Formula & Symmetry & Functional & Result \\
\hline
VC & Immm & PET-MAD-S 1.6 (machine-learned potential) & cell volume V (4 atoms) 35.59 Å³ \\
NiZnSb & P4/nmm & r²SCAN & cell volume 99.42 Å³; number of formula units Z 2 \\
Pt$_{4}$Al$_{5}$Si$_{3}$ & I-42m & r²SCAN & unit-cell volume (Z = 2) 395.3 Å³; volume per atom 16.47 Å³ \\
Al$_{2}$YLuO$_{6}$ & P4/mmm, tetragonal & MACE-MPA-0 (machine-learned potential) & conventional cell volume 100.0 Å³; number of atoms in the cell 10 \\
Dy$_{3}$Au$_{3}$Sb$_{4}$ & I-43d & r²SCAN & cell volume V 964.0 Å³; number of atoms in the cell 40; volume per atom 24.10 Å³ \\
HfRh$_{4}$Zn$_{2}$Ga & P4/mmm & PET-MAD-S 1.6 (machine-learned potential) & cell volume V (8 atoms) 114.5 Å³ \\
In$_{3}$HfI$_{7}$ & Cm & r2SCAN+rVV10 & volume of the conventional unit cell (22 atoms) 910.6 Å³ \\
NbTiPt6 & P4/mmm & PBEsol & unit-cell volume (8 atoms) 121.1 Å³ \\
Zr$_{2}$NbS$_{3}$Te$_{3}$ & P3m1 & rev-vdW-DF2 & volume of the unit cell 221.0 Å³; number of atoms in the cell 9 \\
Ba$_{2}$VSb$_{2}$ & Ibam & r2SCAN+rVV10 & unit cell volume 720.6 Å³; number of atoms in the cell 20 \\
Sr2PbNbO6 & Fm-3m & LDA & volume of the unit cell (Z = 4) 591.2 Å³; volume per atom 14.78 Å³ \\
CsZnAs & P6$_{3}$/mmc & WC & cell volume V (6 atoms) 179.2 Å³; volume per atom 29.87 Å³ \\
Ir$_{5}$Pt & P4/mmm & MACE-MPA-0 (machine-learned potential) & unit cell volume (6 atoms) 87.22 Å³ \\
MgCu$_{6}$Si$_{2}$ & P4/mmm & r²SCAN & unit cell volume 121.0 Å³; number of formula units Z 1; volume per atom 13.45 Å³ \\
ordered In$_{0.5}$Al$_{0.5}$N & R3m & PET-OMAD-S (machine-learned potential) & conventional cell volume (hexagonal axes, 12 atoms) 154.9 Å³ \\
TaNb$_{2}$Co$_{2}$Si$_{3}$ & Cmcm & PBE & unit cell volume (Z = 4) 446.1 Å³; volume per atom 13.94 Å³ \\
In$_{2}$GaAl$_{3}$Sb$_{6}$ & Cm & r²SCAN & cell volume 748.9 Å³; number of atoms in the cell 24 \\
In$_{3}$AlPAs$_{3}$ & P3m1 & LDA & unit cell volume 202.1 Å³; number of formula units Z 1; volume per atom 25.26 Å³ \\
Cu$_{2}$Zn$_{2}$O$_{3}$ & C2 & r²SCAN & cell volume 168.0 Å³; number of atoms in the cell 14; volume per atom 12.00 Å³ \\
CsRb2Au3Bi2 & R-3m & r²SCAN & cell volume V (hexagonal axes, 24 atoms) 852.2 Å³; volume per atom 35.51 Å³ \\
rutile WO$_{2}$ & P4$_{2}$/mnm & PBEsol & unit-cell volume (Z = 2) 66.01 Å³ \\
ordered In$_{0.75}$Al$_{0.25}$As & Cmmm & SCAN+rVV10 & cell volume V 345.1 Å³; number of atoms in the cell 16 \\
Sc$_{2}$InN$_{3}$ & C2/m & PET-OMAD-S (machine-learned potential) & volume of the conventional unit cell 278.9 Å³; number of formula units Z 4; volume per atom 11.62 Å³ \\
Cs$_{2}$InGaBr$_{6}$ & Fm-3m & r2SCAN+rVV10 & volume of the conventional unit cell (40 atoms) 1371 Å³ \\
LaScIrO$_{6}$ & P-31c & r²SCAN & cell volume V (18 atoms) 250.4 Å³ \\
GaAsHBr & Pmn2$_{1}$ & r2SCAN+rVV10 & unit cell volume 181.3 Å³; number of formula units Z 2; volume per atom 22.66 Å³ \\
WB & I4$_{1}$/amd & r²SCAN & unit cell volume 233.0 Å³; number of atoms in the cell 16 \\
Ir3Cu7 & Cm & SevenNet-l3i5 (machine-learned potential) & cell volume V 260.1 Å³; number of atoms in the cell 20 \\
SrRh2P2 & I4/mmm & r²SCAN & unit cell volume (10 atoms) 184.5 Å³; volume per atom 18.45 Å³ \\
Pb$_{2}$Nd$_{2}$ZnW$_{2}$O$_{12}$ & R-3 & PBEsol & volume of the unit cell (hexagonal axes) 724.8 Å³; number of formula units Z 3; volume per atom 12.72 Å³ \\
Sc$_{2}$HfGeSe$_{6}$ & R-3 & r²SCAN & unit-cell volume (hexagonal axes) 762.9 Å³; number of atoms in the cell 30; volume per atom 25.43 Å³ \\
Heusler NbNi$_{2}$Ga & Fm-3m & PBEsol & conventional cell volume (Z = 4) 206.9 Å³; volume per atom 12.93 Å³ \\